DFT results

## W-Ru compound WRu₅ (space group P6̄2m)
r2SCAN results
E above hull: 20 meV/atom
E_coh: 6.60 eV/atom
DOS at EF: 0.73 per eV per atom
bare Sommerfeld coefficient: 10.38 mJ/(mol K²)
mass density: 13.75 g/cm³
formation enthalpy with spin-orbit coupling: -0.025 eV/atom

## hafnium cobalt nitride Hf₂CoN₂ (space group I4/mmm), (0 0 1) surface plane, thickness t = 5.8 Å
PBEsol+DMFT results
Sommerfeld coefficient γ: 11.955 mJ/(mol K²)

## a-Ge₀.₃₆Te₀.₄₂Se₀.₂₂
r2SCAN+rVV10 results
remark: a learned potential made the glass
lattice vibrational entropy at 300 K: 5.33 k_B per atom
zero-point energy: 23.1 meV/atom

## HP3-SiS₂
PBEsol results
mean linear expansion coefficient α at 300 K: 10.04 ×10⁻⁶ K⁻¹
Grüneisen constant γ at 300 K: 0.492
isobaric heat capacity at 300 K: 61.65 J/(mol K)
entropy at 298.15 K: 71.52 J/(mol K)
measured: SiS2 (Ibam): heat capacity = 77.5 J/(mol K) (298 K), standard entropy = 80 J/(mol K)